{"formula": "NbC (niobium monocarbide)", "sg": "Pm-3m, No. 221", "xc": "DFT-r2SCAN", "cell volume [Å³]": 83.51, "number of atoms in the cell": 6, "volume per atom [Å³]": 13.92}
{"formula": "SrLa3ZnNiO8", "sg": "P4mm, No. 99", "xc": "r2SCAN+U", "cell volume (14 atoms) [Å³]": 187.3}
{"formula": "Ba", "sg": "Fm-3m", "xc": "MS2", "cell volume (4 atoms) [Å³]": 261.7}
{"formula": "Ba2Ir2Al7In", "sg": "P2/m, No. 10", "xc": "DFT-PBEsol", "cell volume [Å³]": 257.6, "number of formula units Z": 1}
{"formula": "hcp Ag", "sg": "P63/mmc", "xc": "DFT-PBEsol", "cell volume [Å³]": 33.38, "number of atoms in the cell": 2}
{"formula": "Cu3As2", "sg": "R-3m", "xc": "r2SCAN+rVV10", "cell volume (hexagonal axes, Z = 3) [Å³]": 240.6}
{"formula": "Ga2SiO5", "sg": "Pnnm, No. 58", "xc": "DFT-r2SCAN", "cell volume [Å³]": 372.2, "number of atoms in the cell": 32}
{"formula": "Mo2Co3Ni", "sg": "P-6m2", "xc": "DFT-PBEsol", "remark": "doubtful", "cell volume (6 atoms) [Å³]": 72.43, "volume per atom [Å³]": 12.07}
{"formula": "TaNiSi", "sg": "Pnma", "xc": "DFT-r2SCAN", "cell volume (12 atoms) [Å³]": 158.8, "volume per atom [Å³]": 13.23}
{"formula": "Sc2Te3 (scandium(III) telluride)", "sg": "P2_1/m, No. 11", "xc": "DFT-PBEsol", "cell volume [Å³]": 287.6, "number of atoms in the cell": 10}
{"formula": "Fe2PtAgNi4", "sg": "P4/mmm, No. 123", "xc": "DFT-PBEsol", "cell volume [Å³]": 96.62, "number of formula units Z": 1}
{"formula": "KTaO3", "sg": "Pm-3m", "xc": "SevenNet-l3i5 (machine-learned potential)", "cell volume (5 atoms) [Å³]": 65.48}
{"formula": "Ti3WN4", "sg": "Pm-3m, No. 221", "xc": "DFT-r2SCAN", "cell volume [Å³]": 76.96, "number of atoms in the cell": 8}
{"formula": "SiSe2 (silicon diselenide)", "sg": "P3_121, No. 152", "xc": "PET-OMat-S+D3(BJ) (machine-learned potential)", "cell volume (9 atoms) [Å³]": 220.5}
{"formula": "KHBr2", "sg": "I4/mcm, No. 140", "xc": "DFT-r2SCAN", "cell volume (Z = 4) [Å³]": 442.5, "volume per atom [Å³]": 27.65}
{"formula": "RuCuAl4", "sg": "C2/m, No. 12", "xc": "r2SCAN+rVV10", "cell volume [Å³]": 165.0, "number of atoms in the cell": 12}